{"compound": "LaPO", "space_group": "Cmcm, No. 63", "method": "r2SCAN", "energy above hull (E_hull) [meV per atom]": 17, "cohesion energy [eV atom⁻¹]": 5.93, "electronic density of states at the Fermi level N(E_F) [per eV per atom]": 0.17, "bare electronic specific heat coefficient γ [mJ/(mol K²)]": 1.17, "mass per unit volume [g/cm³]": 5.41}
{"compound": "CrV5Si2", "space_group": "P-4m2, No. 115", "method": "r2SCAN", "energy above hull (E_hull) [meV per atom]": 1, "cohesion energy [eV atom⁻¹]": 5.00, "electronic density of states at the Fermi level N(E_F) [per eV per atom]": 1.13, "bare electronic specific heat coefficient γ [mJ/(mol K²)]": 21.28, "mass per unit volume [g/cm³]": 6.00}
{"compound": "Al2IrNb", "space_group": "P4/mmm, No. 123", "method": "PET-OMAD-S (machine-learned potential)", "minimum optical phonon frequency ω_min at the Γ point (imaginary modes negative) [1/cm]": 127.7, "average linear thermal expansion coefficient at 300 K [×10⁻⁶ K⁻¹]": 8.507, "Grüneisen coefficient at a temperature of 300 K": 1.813, "isobaric heat capacity C_p at T = 300 K [J/(mol K)]": 90.72, "standard entropy at 298.15 K [J/(mol K)]": 108.40}
{"compound": "CrNbB2", "space_group": "Pm, No. 6", "method": "PBEsol+DMFT", "electronic specific heat coefficient [mJ/(mol K²)]": 6.116}
{"compound": "ZnCdSeTe", "space_group": "R3m, No. 160", "method": "PET-OMAD-S (machine-learned potential)", "minimum optical phonon frequency ω_min at the Γ point (imaginary modes negative) [1/cm]": 36.08, "average linear thermal expansion coefficient at 300 K [×10⁻⁶ K⁻¹]": 7.170, "Grüneisen coefficient at a temperature of 300 K": 0.747, "isobaric heat capacity C_p at T = 300 K [J/(mol K)]": 96.64, "standard entropy at 298.15 K [J/(mol K)]": 167.48}
{"compound": "Ga4AsP3", "space_group": "P-43m", "method": "r2SCAN", "300 K volume [A^3/atom]": 21.00, "crystal density (300 K) [g/cm³]": 4.42, "bulk modulus without zero-point or thermal effects [GPa]": 84, "0 K bulk modulus [GPa]": 82, "300 K bulk modulus [GPa]": 82, "heat capacity at constant pressure (T = 300 K) [J/(mol K)]": 177.6}
{"compound": "Ga4Zn3PdY2", "space_group": "P-4m2, No. 115", "method": "r2SCAN", "energy above hull (E_hull) [meV per atom]": 40, "cohesion energy [eV atom⁻¹]": 3.39, "electronic density of states at the Fermi level N(E_F) [per eV per atom]": 0.36, "bare electronic specific heat coefficient γ [mJ/(mol K²)]": 8.5, "mass per unit volume [g/cm³]": 7.00}
{"compound": "NiSbAs", "space_group": "P2_1/c, No. 14", "method": "r2SCAN", "minimum optical phonon frequency ω_min at the Γ point (imaginary modes negative) [1/cm]": 62.25, "average linear thermal expansion coefficient at 300 K [×10⁻⁶ K⁻¹]": 9.686, "Grüneisen coefficient at a temperature of 300 K": 1.486, "isobaric heat capacity C_p at T = 300 K [J/(mol K)]": 72.12, "standard entropy at 298.15 K [J/(mol K)]": 98.16}